DFT results

V2RhIr3 [Cmmm, no. 65]; r²SCAN; Curie temp. 124 K; molecular-field ordering temperature 167 K; Curie-Weiss temperature θ_CW 167 K; spin wave (SW) bandwidth W_SW 367 meV
V2CoRh3 [Cmmm]; r²SCAN; Curie temp. 522 K; molecular-field ordering temperature 703 K; Curie-Weiss temperature θ_CW -655 K; spin wave (SW) bandwidth W_SW 485 meV
Na3CrCl6 [P-31c, no. 163]; r2SCAN+U; Curie temp. 1.4 K; molecular-field ordering temperature 2.0 K; Curie-Weiss temperature θ_CW 2.0 K; spin wave (SW) bandwidth W_SW 0.75 meV; spin-wave stiffness 2.1 meV Å²; exchange stiffness parameter 0.01 pJ/m
AgCrF6 [P-1, no. 2]; r2SCAN+U; Curie temp. 143 K; molecular-field ordering temperature 238 K; Curie-Weiss temperature θ_CW -210 K; spin wave (SW) bandwidth W_SW 124 meV; spin-wave stiffness 368 meV Å²; exchange stiffness parameter 1.4 pJ/m
Hf3Fe2In [P4/mmm, no. 123]; r²SCAN; Curie temp. 494 K; molecular-field ordering temperature 692 K; Curie-Weiss temperature θ_CW 692 K
Rh2PdSn [Fm-3m, no. 225]; r²SCAN; Curie temp. 120 K; molecular-field ordering temperature 141 K; Curie-Weiss temperature θ_CW 141 K; spin wave (SW) bandwidth W_SW 274 meV
V5Cr4Ru [P4/mmm]; r²SCAN; Curie temp. 1030 K; molecular-field ordering temperature 1630 K; Curie-Weiss temperature θ_CW -2480 K; spin wave (SW) bandwidth W_SW 701 meV
K3ScCr2S6 [C2/m]; r²SCAN; Curie temp. 23 K; molecular-field ordering temperature 111 K; Curie-Weiss temperature θ_CW 111 K; spin wave (SW) bandwidth W_SW 36 meV